indium monosulfide (space group P4$_2$/m) by HSE06 => unit cell volume (Z = 4) 269.4 Å³, volume per atom 33.68 Å³
SnGe (space group Cm) by PBEsol => unit cell volume 216.6 Å³, number of atoms in the cell 8
BeOsPb (space group I4mm) by PBEsol => unit cell volume (6 atoms) 93.64 Å³
Sr2NiCuAs2 (space group P-6m2) by LDA => unit cell volume 123.1 Å³, number of atoms in the cell 6
Hg4SSeTe2 (space group #160) by PBEsol => unit cell volume (hexagonal axes) 740.8 Å³, number of formula units Z 3
1T-titanium diselenide (space group P-3m1) by PBEsol => unit cell volume 62.25 Å³, number of formula units Z 1
arsenopyrite-type RuSbTe by r²SCAN => unit cell volume 269.3 Å³, number of formula units Z 4, volume per atom 22.44 Å³
RbCo2P2 (space group I4/mmm) by vdW-DF3-opt1 => unit cell volume 179.0 Å³, number of formula units Z 2
BeGaBO$_4$ (space group I-4) by r²SCAN => unit cell volume (14 atoms) 122.5 Å³, volume per atom 8.750 Å³
lead scandium tantalate (space group P4/mmm) by MACE-MPA-0 (machine-learned potential) => unit cell volume 138.5 Å³, number of atoms in the cell 10
Mn$_3$SiO$_8$ (space group C2/m) by r²SCAN+U => unit cell volume 212.9 Å³, number of atoms in the cell 24
Hf3Pt3Ge2C (space group I-4m2) by PET-OMAD-S (machine-learned potential) => unit cell volume 324.5 Å³, number of atoms in the cell 18, volume per atom 18.03 Å³
La$_8$MnIr$_{24}$Ga$_{15}$ (space group Cmm2) by r²SCAN => unit cell volume (96 atoms) 1694 Å³
LaPt$_3$B (space group P4mm) by r²SCAN => unit cell volume 83.88 Å³, number of atoms in the cell 5
BaLa2Ga3 (space group P4/mmm) by OFR2 (remark: doubtful: the cell isn't fully relaxed) => unit cell volume 167.1 Å³, number of formula units Z 1, volume per atom 27.85 Å³
Si3GeSn2 (space group I-4m2) by PBEsol => unit cell volume (Z = 2) 299.7 Å³
SrRh$_6$Si$_4$ (space group P-6m2) by r²SCAN => unit cell volume 161.7 Å³, number of atoms in the cell 11
TaCu (space group P-6m2) by PET-MAD-S 1.6 (machine-learned potential) => unit cell volume 30.40 Å³, number of atoms in the cell 2
Zr$_6$N (space group P-31m) by SCAN => unit cell volume 144.1 Å³, number of formula units Z 1, volume per atom 20.59 Å³
RbKZnSn (space group P2$_1$/m) by PBEsol => unit cell volume (Z = 2) 288.6 Å³, volume per atom 36.08 Å³
FrAu$_3$S$_2$ (space group P-3m1) by r²SCAN+rVV10 => unit cell volume 171.0 Å³, number of atoms in the cell 6, volume per atom 28.50 Å³
nickel disilicide (space group I4/mcm) by HISS => unit cell volume (12 atoms) 142.9 Å³
BaCr2O5 (space group Pmmn) by r²SCAN => unit cell volume 225.1 Å³, number of atoms in the cell 16
Ru6SiSb (space group P4/mmm) by r²SCAN (remark: doubtful: it relaxed to a cell whose proportions differ from the given one's by over 8%) => unit cell volume 115.8 Å³, number of formula units Z 1